DFT results

We ran r2SCAN on Sc4CuAu2Zn (space group R-3m) and found that its elastic constant C11 is 172 GPa, its elastic constant C12 is 76.1 GPa, its elastic constant C13 is 62.8 GPa, its elastic constant C33 is 185 GPa, its elastic constant C44 is 39.6 GPa and its elastic constant C14 is -14.0 GPa.
We ran r2SCAN+U on monoclinic Rb2UBr6 (space group P21/c, #14) and found that its elastic constant C44 is 5.5 GPa, its elastic constant C55 is 4.5 GPa, its elastic constant C66 is 3.1 GPa, its elastic constant C15 is 0.3 GPa, its elastic constant C25 is -1.3 GPa and its elastic constant C35 is -0.6 GPa.
We ran r2SCAN on cubic Sr2RhHfO6 (space group Fm-3m, #225) and found that its elastic constant C11 is 362 GPa, its elastic constant C12 is 91.7 GPa and its elastic constant C44 is 75.0 GPa.
We ran r2SCAN on PtAu2Zn7 (space group P3m1) and found that its elastic constant C11 is 142 GPa, its elastic constant C12 is 115 GPa, its elastic constant C13 is 80.3 GPa, its elastic constant C33 is 142 GPa, its elastic constant C44 is 9.5 GPa and its elastic constant C14 is -6.8 GPa.
We ran r2SCAN on Au2CuAl (space group Fm-3m) and found that its elastic constant C11 is 163 GPa, its elastic constant C12 is 150 GPa and its elastic constant C44 is 69.1 GPa.
When orthorhombic La3Al2Ge2 (space group Immm, #71) is calculated with r2SCAN, the elastic constant C44 is 39.2 GPa, the elastic constant C55 is 42.1 GPa and the elastic constant C66 is 64.3 GPa.
We ran r2SCAN+rVV10 on YInGeS4 (space group P21) and found that its elastic constant C44 is 12.0 GPa, its elastic constant C55 is 14.2 GPa, its elastic constant C66 is 17.1 GPa, its elastic constant C15 is -10.4 GPa, its elastic constant C25 is 1.9 GPa and its elastic constant C35 is 1.6 GPa.
We ran r2SCAN+U on CrSn(PO4)2 (space group P21/m) and found that its elastic constant C46 is 10.2 GPa.